Simulation summary

According to Meep, on r²SCAN, lanthanum scandium telluride (LaSc₄Te₆) [Cmcm, No. 63] has a contrast of the mask's dense lines of 95.1 % and a mask's difference in best focus between two pitches of 6.9 nm. According to r²SCAN+rVV10 shifted to the HSE06 gap, C₁₄H₇N₃O₆ [P2/c, No. 13] has a refractive index at 589 nm (nearly perpendicular to the ab plane) of 1.72, a refractive index at 589 nm (at 6° from a) of 1.90 and a refractive index at 589 nm (along b) of 2.08.